Computed values

ordered MgIn2.5Ga0.5 (P4/mmm) by DFT (PBE) => conventional cell volume 196.2 Å³, number of atoms in the cell 8
Lu1 O8 Rb1 W2 (P-3m1) by r2SCAN meta-GGA => conventional cell volume 233.8 Å³, number of formula units Z 1